Calculated properties

* CsIrF6 (R-3m): PBEsol unit cell volume (hexagonal axes) 439.1 Å³, number of atoms in the cell 24
* Ga5NSb4 (#82): PBEsol volume of the conventional unit cell (Z = 2) 477.7 Å³
* Nb2MoAl12 (Cm): r2SCAN unit-cell volume (30 atoms) 494.4 Å³
* MgIn2Se4 (magnesium indium selenide) (#166): r²SCAN+rVV10 unit cell volume (hexagonal axes, 21 atoms) 569.9 Å³, volume per atom 27.14 Å³
* K3RuO4 (#2): r2SCAN unit-cell volume (Z = 2) 273.0 Å³
* YInGa2N4 (R3m): PBEsol unit cell volume (hexagonal axes, 24 atoms) 274.7 Å³
* Be2PN3 (Cmc21): MACE-MPA-0 (machine-learned potential) unit cell volume (Z = 4) 190.0 Å³
* Pd5Pt4Pb (Cmmm): PBE cell volume (Z = 2) 323.6 Å³
* Fe8Al2Si (#166): r2SCAN volume of the conventional unit cell (hexagonal axes, 33 atoms) 388.7 Å³
* LaCoAgSi2 (#22): r2SCAN cell volume (20 atoms) 363.7 Å³
* MgBe3H8 (#81): r2SCAN unit cell volume 116.2 Å³, number of atoms in the cell 12
* Bi2Si3O9 (P63/m): r²SCANh unit-cell volume (28 atoms) 383.6 Å³